CaBi$_4$O$_9$ in P2/c by r2SCAN+rVV10 -> unit cell volume 404.3 Å³, number of atoms in the cell 28
RuCo$_3$Ni$_2$ in P3m1 by rMS-RPBEl -> unit cell volume 67.75 Å³, number of atoms in the cell 6, volume per atom 11.29 Å³
La$_2$NiSn in Pnma by r²SCAN -> unit cell volume (Z = 4) 450.6 Å³
CsLaSeTe in R3m by GGA-PBEsol -> unit cell volume (hexagonal axes) 457.9 Å³, number of atoms in the cell 12, volume per atom 38.16 Å³
PtAgPb in Imma by PET-OMat-S (machine-learned potential) -> unit cell volume 248.7 Å³, number of atoms in the cell 12
BaSnN$_2$ in P4/nmm by HSE -> unit cell volume 141.5 Å³, number of atoms in the cell 8
Au$_4$CuIn in C2/m by DFT-LDA -> unit cell volume 197.8 Å³, number of formula units Z 2
Ba$_3$SrZn$_4$O$_8$ in Pm by r²SCAN -> unit cell volume 241.2 Å³, number of formula units Z 1